Computed values

formula; symmetry; method; result
orthorhombic Ga2GeO5; Pnnm; HSE; cell volume V (Z = 4) 394.2 Å³
hexagonal Zn9Fe6SmCa2; P6/mmm; GGA-PBE; cell volume V (Z = 1) 300.6 Å³
trigonal Mo2S2SeTe; P3m1; PBE+D3(BJ); cell volume V (6 atoms) 116.1 Å³
rhombohedral Nb2Li16N8O; R-3; GGA-PBE; "cell volume V (hexagonal axes) 786.2 Å³; number of formula units Z 3; volume per atom 9.706 Å³"
TiAl; P21/m; r2SCAN+rVV10+SOC; "cell volume V (Z = 2) 63.73 Å³; volume per atom 15.93 Å³"
tetragonal Ca4GeAs; P4/mmm; r²SCAN; "cell volume V 176.4 Å³; number of formula units Z 1; volume per atom 29.39 Å³"
tetragonal HfBa2O4; I4/mmm; HSE; "cell volume V (14 atoms) 233.4 Å³; volume per atom 16.67 Å³"
cubic Hf3MgN4; Pm-3m; r²SCAN; "cell volume V 90.27 Å³; number of atoms in the cell 8"